Computed values

When Tb6IrBr10 (P-1) is calculated with r2SCAN+rVV10 shifted to the HSE06 gap, the refractive index at long wavelengths is 2.72, the electronic permittivity is 7.43, the refractive index at 589 nm is 2.42, the birefringence at long wavelengths is 0.408, the birefringence at 589 nm is 0.451 and the onset of direct absorption at 1 per μm is 0.54 eV. We ran HSE06 hybrid DFT on C₅H₉NO₆P₂S (P1̄, No. 2) and found that its calculated band gap is 4.83 eV. We ran r2SCAN+rVV10 on CaPuCl₆ (R3̄, No. 148) and found that its site moments (Pu) is 3.86 μB. We ran DFT-LDA on MnCo₂Ge (Fm3̄m, No. 225) ((001) plane strained biaxially by -3%) and found that its magnetic moment is 1.20 μB/atom. As measured, unstrained MnCo2Ge (Fm-3m) has a saturation moment per atom of 1.27 μB (low temperature compared to Tc, SQUID magnetometry). We ran HSE06 hybrid DFT on Zr on Hf's site next to a vacancy of Hf in monoclinic HfO2 (P21/c) (remark: the host may rearrange around Zr_Hf–v_Hf(-1)) and found that its net spin moment (charge -1) is 1 μB. When La₃Ir₄Al₇ (C2/m, No. 12) is calculated with r2SCAN meta-GGA, the absorption of a small sphere in water (400 to 700 nm) is 17 μm²/μm³ and the absorption of a small sphere in water (700 to 1350 nm) is 4.6 μm²/μm³. We ran r2SCAN meta-GGA on Li₂YTl (Fm3̄m, No. 225) and found that its reflectance (450 nm) is 47 %, its reflectance (550 nm) is 45 %, its reflectance (633 nm) is 45 % and its reflectance (650 nm) is 45 %. We ran r2SCAN meta-GGA on Li₆MgTe₄ (P4̄m2, No. 115) and found that its shear modulus is 18 GPa and its Young's modulus is 45 GPa. We ran HSE06 hybrid DFT on RbNi(CN)2Br (I4/mmm) and found that its calculated least direct gap is 3.83 eV. We ran r2SCAN+rVV10 on C10H12Br2O4 (P21/c) and found that its energy above hull is 244 meV/atom, its cohesive energy is 4.58 eV/atom and its density is 2.04 g/cm³. We ran r2SCAN meta-GGA on K3NpO4(OH)2 (Pccn) and found that its mean Bader basin volume (K) is 19.3 Å³, its mean Bader basin volume (Np) is 13.7 Å³, its mean Bader basin volume (O) is 17.1 Å³ and its mean Bader basin volume (H) is 2.4 Å³. We ran r2SCAN and r2SCAN+rVV10 on Cd₃SeS₂ (Fdd2, No. 43) (remark: signs depend on the cell's orientation) and found that its Pockels coefficient (r42) is -3.35 pm/V, its Pockels coefficient (r23) is -3.34 pm/V, its Pockels coefficient (r51) is 3.34 pm/V, its Pockels coefficient (r13) is 3.33 pm/V and its Pockels coefficient (r33) is 0.01 pm/V. We ran r2SCAN meta-GGA on ZnBeSi₂N₄ (I4̄, No. 82) and found that its bulk modulus is 225 GPa. When the (110) surface of Pd8Ge (I4/mmm) (ending in 3 Pd over 3 Pd) is calculated with r2SCAN meta-GGA, the work function is 5.10 eV. When Fe₃Co₃Si₂ (R3m, No. 160) is calculated with r2SCAN meta-GGA, the formation energy is -0.38 eV/atom. We ran r2SCAN meta-GGA on ScZn₅ (P6/mmm, No. 191) and found that its plasma frequency is 5.21 eV, its rms Fermi velocity is 7.09 ×10⁵ m/s, its resistivity times mean free path is 13.3 ×10⁻¹⁶ Ω m², its lowest plasma frequency is 4.96 eV, its highest plasma frequency is 5.67 eV and its resistivity times mean free path along best axis is 12.0 ×10⁻¹⁶ Ω m². We ran SevenNet-0 (machine-learned potential) on BaHSeI (P6₃mc, No. 186) and found that its formation energy is -1.30 eV/atom. When CaNi₂Al₈ (Pbam, No. 55) is calculated with r2SCAN meta-GGA, the elastic constant (C11) is 193 GPa, the elastic constant (C12) is 53.6 GPa, the elastic constant (C13) is 50.0 GPa, the elastic constant (C22) is 165 GPa, the elastic constant (C23) is 67.0 GPa and the elastic constant (C33) is 189 GPa. We ran r2SCAN meta-GGA on Y₂Mo₃O₁₂ (yttrium molybdate) (C2/c, No. 15) and found that its shear modulus is 34.5 GPa, its Young's modulus is 90.3 GPa, its Poisson ratio is 0.31, its density is 4.80 g/cm³, its hydrostatic bulk modulus is 77.7 GPa and its universal anisotropy index is 0.53. Experimentally, Y2Mo3O12 (tetragonal, P-421m) has a density of 4.79 g/cm³. We ran r2SCAN+rVV10 on CoGa₂Se₄ (P3̄m1, No. 164) and found that its resistivity times mean free path along worst axis is 869 ×10⁻¹⁶ Ω m² and its spin polarisation of current is 100 %. When Ba₂InAsTe₅ (Cmc2₁, No. 36) is calculated with r2SCAN+rVV10, the electrons per atom (filled shells, Te 5p) is 4.7 and the band centre from the valence band top (filled shells, Te 5p) is -1.70 eV. We ran HSE06 hybrid DFT on Co₃ScO₆ (C2/m, No. 12) and found that its calculated band gap is 4.07 eV. We ran r2SCAN meta-GGA on NaLuS₂ (sodium lutetium sulfide) (R3̄m, No. 166) and found that its rms displacement along one axis at 0 K (Na) is 0.070 Å, its rms displacement along one axis at 0 K (Lu) is 0.034 Å and its rms displacement along one axis at 0 K (S) is 0.050 Å. When Lu₂Ru₂O₇ (Fd3̄m, No. 227) is calculated with r2SCAN meta-GGA, the calculated band gap is 0.00 eV.